Within a learned potential, harmonic, on a structure that the potential relaxed and DFT didn't, orthorhombic Nd(OH)3·2H2O (Pnma, no. 62) is found to have a MLIP ratio of the top to the bottom of the first phonon gap (1 if gapless) of 1.05, a zero-point energy from a machine-learned potential of 195.9 meV atom⁻¹ and a harmonic lattice entropy at 298 K from ML force field phonons of 164 J/(mol K).
orthorhombic Al1 Ge1 Hf1 (Cmcm, no. 63) (element: Ge) was studied in PET-OMAD, harmonic (on a structure that the potential relaxed and DFT didn't), where its MLIP ratio of the top to the bottom of the first phonon gap (1 if gapless) equals 1, its zero-point energy from a machine-learned potential equals 32.7 meV atom⁻¹, its harmonic lattice entropy at 298 K from ML force field phonons equals 97.8 J/(mol K), its harmonic phonon heat capacity at 298 K calculated with a machine-learned potential equals 69.9 J/(mol K), its average vibrational frequency of Ge from a machine-learning potential equals 164 cm-1 and its single-axis rms vibrational amplitude of germanium at 298 K with a machine learning interatomic potential equals 0.085 Å.
Within PET-MAD, harmonic (on a structure that the potential relaxed and DFT didn't), tetragonal F8 Pb1 Th1 (P-4, no. 81) is found to have a MLIP ratio of the top to the bottom of the first phonon gap (1 if gapless) of 1, a zero-point energy from a machine-learned potential of 46.3 meV atom⁻¹, a harmonic lattice entropy at 298 K from ML force field phonons of 258 J/(mol K) and a harmonic phonon heat capacity at 298 K calculated with a machine-learned potential of 217 J/(mol K).
rhombohedral As3 Cd2 K1 Mg2 (R-3m, no. 166) (element: K) was studied in PET-MAD, harmonic (on a structure that the potential relaxed and DFT didn't), where its MLIP ratio of the top to the bottom of the first phonon gap (1 if gapless) equals 1.06, its zero-point energy from a machine-learned potential equals 27.3 meV atom⁻¹, its harmonic lattice entropy at 298 K from ML force field phonons equals 300.8 J/(mol K), its harmonic phonon heat capacity at 298 K calculated with a machine-learned potential equals 189.6 J/(mol K), its average vibrational frequency of K from a machine-learning potential equals 113 cm-1 and its single-axis rms vibrational amplitude of potassium at 298 K with a machine learning interatomic potential equals 0.135 Å.
Within a learned potential, harmonic, on a structure that the potential relaxed and DFT didn't, orthorhombic Na2 S4 Sn1 Sr1 (Fmm2, no. 42) is found to have a MLIP ratio of the top to the bottom of the first phonon gap (1 if gapless) of 1.13, a zero-point energy from a machine-learned potential of 33.4 meV atom⁻¹ and a harmonic lattice entropy at 298 K from ML force field phonons of 271.2 J/(mol K).
Within a learned potential, harmonic, on a structure that the potential relaxed and DFT didn't, orthorhombic Ga1 Ge1 Na3 O5 (Pna21, no. 33) is found to have a MLIP ratio of the top to the bottom of the first phonon gap (1 if gapless) of 1.03, a zero-point energy from a machine-learned potential of 64.7 meV atom⁻¹ and a harmonic lattice entropy at 298 K from ML force field phonons of 209 J/(mol K).
hexagonal B1 Sn2 Ta6 (P-62m, no. 189) (element: Sn) was studied in a learned potential, harmonic, on a structure that the potential relaxed and DFT didn't, where its MLIP ratio of the top to the bottom of the first phonon gap (1 if gapless) equals 2.06, its zero-point energy from a machine-learned potential equals 33.8 meV atom⁻¹, its harmonic lattice entropy at 298 K from ML force field phonons equals 300.6 J/(mol K), its average vibrational frequency of Sn from a machine-learning potential equals 159 cm-1 and its single-axis rms vibrational amplitude of tin at 298 K with a machine learning interatomic potential equals 0.064 Å.
PuMnH8 (P4/nnc) was studied in PET-OMat, harmonic (on a structure that the potential relaxed and DFT didn't), where its MLIP ratio of the top to the bottom of the first phonon gap (1 if gapless) equals 1.48, its zero-point energy from a machine-learned potential equals 166.3 meV atom⁻¹, its harmonic lattice entropy at 298 K from ML force field phonons equals 114 J/(mol K) and its harmonic phonon heat capacity at 298 K calculated with a machine-learned potential equals 106 J/(mol K).
rhombohedral Ni3V2O8 (nickel orthovanadate) (R-3m, no. 166) (element: Ni) was studied in PET-OMat, harmonic (on a structure that the potential relaxed and DFT didn't), where its MLIP ratio of the top to the bottom of the first phonon gap (1 if gapless) equals 1.35, its zero-point energy from a machine-learned potential equals 70.6 meV atom⁻¹, its harmonic lattice entropy at 298 K from ML force field phonons equals 233 J/(mol K), its harmonic phonon heat capacity at 298 K calculated with a machine-learned potential equals 243 J/(mol K), its average vibrational frequency of Ni from a machine-learning potential equals 206 cm-1 and its single-axis rms vibrational amplitude of nickel at 298 K with a machine learning interatomic potential equals 0.072 Å.
hexagonal Pt1 Sn1 Y1 (P-62m, no. 189) was studied in PET-MAD, harmonic (on a structure that the potential relaxed and DFT didn't), where its MLIP ratio of the top to the bottom of the first phonon gap (1 if gapless) equals 1, its zero-point energy from a machine-learned potential equals 21.6 meV atom⁻¹, its harmonic lattice entropy at 298 K from ML force field phonons equals 123.6 J/(mol K) and its harmonic phonon heat capacity at 298 K calculated with a machine-learned potential equals 72.6 J/(mol K).
tetragonal Cd1 Zr1 (P4/mmm, no. 123) was studied in PET-OMAD, harmonic (on a structure that the potential relaxed and DFT didn't), where its MLIP ratio of the top to the bottom of the first phonon gap (1 if gapless) equals 1, its zero-point energy from a machine-learned potential equals 22.0 meV atom⁻¹, its harmonic lattice entropy at 298 K from ML force field phonons equals 81.6 J/(mol K) and its harmonic phonon heat capacity at 298 K calculated with a machine-learned potential equals 48.4 J/(mol K).
Within a learned potential, harmonic, on a structure that the potential relaxed and DFT didn't, rhombohedral C3 Cu1 Rb2 (R3m, no. 160) is found to have a MLIP ratio of the top to the bottom of the first phonon gap (1 if gapless) of 1.5, a zero-point energy from a machine-learned potential of 61.8 meV atom⁻¹ and a harmonic lattice entropy at 298 K from ML force field phonons of 210.0 J/(mol K).
CuSb5S8 (P-1) was studied in a learned potential, harmonic, on a structure that the potential relaxed and DFT didn't, where its MLIP ratio of the top to the bottom of the first phonon gap (1 if gapless) equals 1, its zero-point energy from a machine-learned potential equals 32.3 meV atom⁻¹ and its harmonic lattice entropy at 298 K from ML force field phonons equals 497 J/(mol K).
Within PET-OMat, harmonic, on a structure that the potential relaxed and DFT didn't, orthorhombic Ba2 Co1 In1 O5 (Imma, no. 74) is found to have a MLIP ratio of the top to the bottom of the first phonon gap (1 if gapless) of 1, a zero-point energy from a machine-learned potential of 45.9 meV atom⁻¹ and a harmonic lattice entropy at 298 K from ML force field phonons of 254.7 J/(mol K).
ZnCoTe2O6 (P21/c) was studied in PET-OMat, harmonic (on a structure that the potential relaxed and DFT didn't), where its MLIP ratio of the top to the bottom of the first phonon gap (1 if gapless) equals 1.24, its zero-point energy from a machine-learned potential equals 54.2 meV atom⁻¹, its harmonic lattice entropy at 298 K from ML force field phonons equals 244 J/(mol K) and its harmonic phonon heat capacity at 298 K calculated with a machine-learned potential equals 206 J/(mol K).
La2C3 (C2/m) was studied in PET-OMat, harmonic (on a structure that the potential relaxed and DFT didn't), where its MLIP ratio of the top to the bottom of the first phonon gap (1 if gapless) equals 1.31, its zero-point energy from a machine-learned potential equals 68.1 meV atom⁻¹, its harmonic lattice entropy at 298 K from ML force field phonons equals 125.5 J/(mol K) and its harmonic phonon heat capacity at 298 K calculated with a machine-learned potential equals 97.0 J/(mol K).
Within a learned potential, harmonic, on a structure that the potential relaxed and DFT didn't, hexagonal Rh1 Zr2 (P6222, no. 180) is found to have a MLIP ratio of the top to the bottom of the first phonon gap (1 if gapless) of 1, a zero-point energy from a machine-learned potential of 23.2 meV atom⁻¹ and a harmonic lattice entropy at 298 K from ML force field phonons of 120.3 J/(mol K).
orthorhombic F4 In1 Tl1 (Cmcm, no. 63) was studied in PET-MAD, harmonic (on a structure that the potential relaxed and DFT didn't), where its MLIP ratio of the top to the bottom of the first phonon gap (1 if gapless) equals 1.35, its zero-point energy from a machine-learned potential equals 38.0 meV atom⁻¹, its harmonic lattice entropy at 298 K from ML force field phonons equals 207.0 J/(mol K) and its harmonic phonon heat capacity at 298 K calculated with a machine-learned potential equals 133.8 J/(mol K).
Within PET-OMAD, harmonic (on a structure that the potential relaxed and DFT didn't), hexagonal Al1 Ge2 Sr2 Zn1 (P-6m2, no. 187) is found to have a MLIP ratio of the top to the bottom of the first phonon gap (1 if gapless) of 1.34, a zero-point energy from a machine-learned potential of 28.1 meV atom⁻¹, a harmonic lattice entropy at 298 K from ML force field phonons of 217.8 J/(mol K) and a harmonic phonon heat capacity at 298 K calculated with a machine-learned potential of 141.6 J/(mol K).
Within PET-MAD, harmonic (on a structure that the potential relaxed and DFT didn't), tetragonal MgAgSb (magnesium silver antimonide) (P4/nmm, no. 129) is found to have a MLIP ratio of the top to the bottom of the first phonon gap (1 if gapless) of 1.04, a zero-point energy from a machine-learned potential of 20.6 meV atom⁻¹, a harmonic lattice entropy at 298 K from ML force field phonons of 133.5 J/(mol K) and a harmonic phonon heat capacity at 298 K calculated with a machine-learned potential of 72.6 J/(mol K).
orthorhombic Mn2 Ni1 V3 (Cmcm, no. 63) (element: Ni) was studied in a learned potential, harmonic, on a structure that the potential relaxed and DFT didn't, where its MLIP ratio of the top to the bottom of the first phonon gap (1 if gapless) equals 1, its zero-point energy from a machine-learned potential equals 39.9 meV atom⁻¹, its harmonic lattice entropy at 298 K from ML force field phonons equals 163.2 J/(mol K), its average vibrational frequency of Ni from a machine-learning potential equals 128 cm-1 and its single-axis rms vibrational amplitude of nickel at 298 K with a machine learning interatomic potential equals 0.111 Å.
tetragonal As2 B1 La1 (I-42d, no. 122) was studied in PET-OMat, harmonic (on a structure that the potential relaxed and DFT didn't), where its MLIP ratio of the top to the bottom of the first phonon gap (1 if gapless) equals 1.68, its zero-point energy from a machine-learned potential equals 40.0 meV atom⁻¹, its harmonic lattice entropy at 298 K from ML force field phonons equals 125.2 J/(mol K) and its harmonic phonon heat capacity at 298 K calculated with a machine-learned potential equals 88.8 J/(mol K).
Within PET-MAD, harmonic (on a structure that the potential relaxed and DFT didn't), tetragonal ordered Cs0.25Li0.75Cl (I-4m2, no. 119) is found to have a MLIP ratio of the top to the bottom of the first phonon gap (1 if gapless) of 1.46, a zero-point energy from a machine-learned potential of 35.4 meV atom⁻¹, a harmonic lattice entropy at 298 K from ML force field phonons of 67.0 J/(mol K) and a harmonic phonon heat capacity at 298 K calculated with a machine-learned potential of 45.6 J/(mol K).
orthorhombic Co5 P3 W1 (Amm2, no. 38) was studied in a learned potential, harmonic, on a structure that the potential relaxed and DFT didn't, where its MLIP ratio of the top to the bottom of the first phonon gap (1 if gapless) equals 1.07, its zero-point energy from a machine-learned potential equals 45.7 meV atom⁻¹ and its harmonic lattice entropy at 298 K from ML force field phonons equals 229.5 J/(mol K).